cubic Al16Fe7Ti6 (Fm-3m) | r2SCAN meta-GGA | energy of formation: -0.33 eV per atom
rhombohedral KCsO8Cl2 (R-3m) | SevenNet-l3i5 (machine-learned potential) | volume: 18.6 Å³ per atom
(100) α-strontium surface, top layer Sr, then Sr | r2SCAN meta-GGA | surface energy: 0.36 J/m²
hexagonal Sn2In3RhLa3 (P-62m) | r2SCAN meta-GGA | shear modulus: 41.1 GPa | Young's modulus: 101 GPa | Poisson ratio: 0.23 | density: 7.57 g/cm³ | hydrostatic bulk modulus: 63.4 GPa | universal anisotropy index: 0.31
SeS (P212121) | r2SCAN+rVV10 | electron density of states mass: 2.0 m_e | effective density of conduction states at 300 K: 6.9e+19 per cm³ | distance to the next conduction band: 0.01 eV | hole mass: 1.5 m_e | hole density of states mass: 3.2 m_e | effective density of valence states at 300 K: 1.4e+20 per cm³
tetragonal SrSiP2 (I-42d) | LDA (VWN) | theoretical band gap: 1.17 eV
tetragonal BiInNi6 (P4/mmm) | r2SCAN meta-GGA | net moment: 0.04 μB per atom
cubic Pu3MgK4O12 (Im-3m) | r2SCAN meta-GGA | energy above hull: 42 meV/atom | cohesive energy: 5.02 eV/atom | density: 6.26 g/cm³ | formation energy with spin-orbit coupling: -2.646 eV/atom